First-principles data

[r2SCAN] MnFe4SiB2 (I4/mcm), (101) slab, top layer a half-occupied layer of Si, then Fe: outer atoms move out from slab middle (Si) = 0.08 Å
[r2SCAN] InGa2AlO6 (P21/m): cohesive energy = 5.18 eV/atom
[r2SCAN+rVV10 and r2SCAN] Cs2PdH4 (P42/mnm): electron Frohlich coupling = 5.59, mean longitudinal polar phonon = 21 meV
[r2SCAN] SrYGa (Cmcm): formation energy = -0.43 eV per atom
[PBEsol+DMFT] cupric selenite (CuSeO3) (P-1) (remark: not the ground state): calculated band gap = 3.47 eV [measured: CuSeO3 (phase not stated): band gap 3.9 eV]
[r2SCAN] YAg2GaS4 (P1): energy above hull = 92 meV/atom, cohesive energy = 4.07 eV/atom, density = 4.64 g/cm³
[r2SCAN+rVV10] CaThBr6 (C2/m): mean electron effective mass = 23.00 electron masses
[r2SCAN] Mg6AuZn (I4/mmm): formation energy = -0.17 eV per atom
[r2SCAN+rVV10 shifted to the HSE06 gap] RbPdHCl6 (P-1): calculated onset above band gap = 0.30 eV, onset of direct absorption at 10 per μm = 2.54 eV, direct absorption at 589 nm = 0.00 per μm, efficiency of an ideal solar cell 0.5 μm thick by direct absorption = 13.1 %
[r2SCAN+rVV10] Ca4SbTe3 (Pm-3m): electrons per atom (filled shells, Te 5p) = 5.3, band centre from the Fermi level (filled shells, Te 5p) = -1.80 eV
[r2SCAN] IrSiSe (P21/c), for T = 300 K: frequency below which heat is carried (50%) = 66 cm-1, frequency below which heat is carried (90%) = 120 cm-1
[LDA] Ca2MgS3 (P-3m1): lowest optical phonon at the zone centre (negative if imaginary) = 137.4 cm⁻¹
[r2SCAN+rVV10] CuHfSnS3 (Pmma): colour CIELAB (L*) = 62, colour CIELAB (a*) = 4, colour CIELAB (b*) = -9, colour CIELAB (C*) = 10
[PET-OMat-S+D3(BJ) (machine-learned potential)] MgIn2SnO6 (P-3m1): lowest optical phonon at the zone centre (negative if imaginary) = 52.11 cm⁻¹
[r2SCAN+SOC] Ca5As3F (I4/mcm): undoped conductivity over relaxation time (600 K) = 2.4e-05 ×10¹⁸ per Ω m s, undoped conductivity over relaxation time (900 K) = 0.0029 ×10¹⁸ per Ω m s
[r2SCAN with independent particles and HSE06's gap] orthorhombic calcium titanium trioxide: Abbe number = 18.9, spread of the onset of absorption between polarisations = 0.01 eV, electronic permittivity by independent particles = 4.98, limiting solar efficiency of a film 500 nm thick = 0.0 %, absorption coefficient at 589 nm = 0.00 per μm [measured: electronic permittivity 6 (from n squared)]
[r2SCAN+rVV10 shifted to the HSE06 gap] PtBr2Cl2 (Cmmm): calculated onset above band gap = 0.35 eV, onset of direct absorption at 10 per μm = 2.16 eV, direct absorption at 589 nm = 5.8 per μm, efficiency of an ideal solar cell 0.5 μm thick by direct absorption = 19.5 %
[r2SCAN] K3YU2O9 (P-3m1): formation energy = -3.11 eV per atom
[LDA] BN (F-43m), +0.75% shear strain between [110] and [001]: energy relative to the unstrained cell = 0.476 meV/atom, shear stress = 3.583 GPa
[r2SCAN] MoO (I41/amd): volume = 12.1 Å³ per atom
[HLE17] Sr2ZnO2Cl2 (C2/m): calculated smallest direct gap = 5.108 eV
[r2SCAN] La2AgZn7 (P-4m2): mean Bader basin volume (La) = 23.3 Å³, mean Bader basin volume (Ag) = 22.0 Å³, mean Bader basin volume (Zn) = 18.4 Å³
[LDA] CuCoP2O7 (C2), under 16 GPa pressure (remark: doubtful: the run may have ended in a false, metastable or unconverged electronic or spin state): net magnetic moment = 0.29 μB per atom
[r2SCAN with HSE06 band edges] rutile tin(IV) oxide (P42/mnm), chlorine-for-oxygen substitution (remark: further charges may be stable): transition level above valence band (+1/0) = 2.82 eV, transition level below conduction band (+1/0) = 0.03 eV [measured: SnO2 (rutile, P42/mnm): defect level below the conduction band 0.12 eV (for Cl, donor)]
[r2SCANh] A15 Cr3Ga (remark: in its own antiferromagnetic order): net magnetic moment = 0.00 μB per atom
[r2SCAN] ScPtCuAl (F-43m): mean Bader basin volume (Sc) = 9.7 Å³, mean Bader basin volume (Pt) = 27.4 Å³, mean Bader basin volume (Cu) = 15.8 Å³, mean Bader basin volume (Al) = 8.6 Å³
[r2SCAN] Sc6CoAs2 (P-62m): absorption of a small sphere in water (400 to 700 nm) = 17 μm²/μm³, absorption of a small sphere in water (700 to 1350 nm) = 5.6 μm²/μm³
[r2SCAN+rVV10] Cs3RbK2H6 (C2/m): energy above hull = 16 meV/atom, cohesive energy = 1.87 eV/atom, density = 2.90 g/cm³
[r2SCAN] Sr2ZnSi3 (Fmmm): unscreened plasma energy of free electrons = 3.24 eV, least unscreened plasma energy over polarisations = 2.15 eV, lowest plasmon = 12.93 eV, sunlight absorbed by an opaque piece = 59 %, daylight through a 10 nm film = 48 %, width of hyperbolic range = 0.00 eV
[HSE06] BaScGeF (P4/nmm), same cell size and shape as BaAlGeF: lowest optical phonon at the zone centre (negative if imaginary) = 77.79 cm⁻¹
[r2SCAN] CeCoGa5 (P4/mmm): net magnetic moment = 0.00 μB per atom
[HSE06+D3] SnPt2S4Se2 (P3m1), (0001) in-plane biaxial strain of -0.75%: lattice constant a = 3.591 Å, lattice constant c = 16.89 Å, density = 7.000 g/cm³, mean distance to the nearest neighbour = 2.460 Å, shortest distance from Sn to its first shell of neighbours = 2.544 Å, longest distance from Sn to its first shell of neighbours = 2.640 Å